Calculated properties

r2SCAN meta-GGA run on Ba3Lu2IrO9 in P-3m1 finished: Bader volume averaged over Ba sites = 22.8 Å³, Bader volume averaged over Lu sites = 11.3 Å³, Bader volume averaged over Ir sites = 10.4 Å³, Bader volume averaged over O sites = 13.5 Å³